Calculations on BaCaNb2B8 (space group Immm, no. 71) with PBEsol+DMFT yield an electronic specific-heat coefficient γ of 10.74 mJ/(mol K²).